Simulation summary

| Compound | Symmetry | Functional | Result |
|---|---|---|---|
| In3AlAs3Bi | Amm2 | PET-OMat-S (machine-learned potential) | unit cell volume 486.4 Å³; number of formula units Z 2 |
| zinc scandium zirconium nitride ZnSc2ZrN4 | I-4 | PET-MAD-S 1.6 (machine-learned potential) | cell volume V (16 atoms) 225.0 Å³ |
| CsYCl2Br2 | R3m | PET-OMat-S (machine-learned potential) | unit cell volume (hexagonal axes, Z = 3) 634.4 Å³ |
| ordered Sn0.5Ge0.5O2 | Cmmm | rigid-ion Morse (force field) | unit cell volume (12 atoms) 127.6 Å³ |
| SrYPb6 intermetallic | Fm-3m | PET-OMAD-S (machine-learned potential) | unit cell volume 925.3 Å³; number of atoms in the cell 32; volume per atom 28.92 Å³ |
| Co2Ni3PtSi6 | Pm | PBEsol | unit cell volume (Z = 1) 140.6 Å³ |
| Sn3SeTe2 | I4/mmm | PBE | conventional cell volume 379.0 Å³; number of atoms in the cell 12 |
| CdHgS2 | R3m | r2SCAN | unit cell volume (hexagonal axes) 308.5 Å³; number of formula units Z 3 |